{"compound": "pyrite-type SiN2", "method": "PBEsol", "shear modulus (Hill average) [GPa]": 349.9, "Young's modulus (Hill average) [GPa]": 781.1, "elastic constant C11 [GPa]": 752.2, "elastic constant C12 [GPa]": 132.9, "elastic constant C44 [GPa]": 379.6}
{"compound": "La2CCl2", "space_group": "P-3m1", "system": "same cell size and shape as Gd2CCl2", "method": "r2SCAN+D3(BJ)", "hole mass (harmonic mean over directions) [m_e]": 1.799}
{"compound": "GaPd2Ca5", "space_group": "I4/mcm", "method": "r2SCAN", "reflectance (450 nm) [%]": 59, "reflectance (550 nm) [%]": 58, "reflectance (633 nm) [%]": 64, "reflectance (650 nm) [%]": 64}
{"compound": "Nb4VCrC2N4", "space_group": "Cm", "system": "+3% biaxial strain in the (100) plane", "method": "HSE06", "calculated band gap [eV]": 0.00}
{"compound": "Zr2HfSe3Te3", "system": "substitutional Sb on the Te site (site 3 of 3) in a sheet, 1-in-9 replacement", "method": "PBEsol", "density of states within about 0.4 eV of the Fermi level [states/eV per atom]": 0.262}
{"compound": "V4GeC2S", "space_group": "P-6m2", "method": "r2SCAN", "absorption of a small sphere in water (400 to 700 nm) [μm²/μm³]": 17, "absorption of a small sphere in water (700 to 1350 nm) [μm²/μm³]": 5.1}
{"compound": "4H-SnS2", "space_group": "P63mc", "method": "r2SCAN+rVV10", "shear modulus [GPa]": 23, "Young's modulus [GPa]": 57}
{"compound": "SrCuAsF", "space_group": "P4/nmm", "method": "r2SCAN+rVV10", "contrast of the reflectance between polarisations at 1064 nm [points]": 71}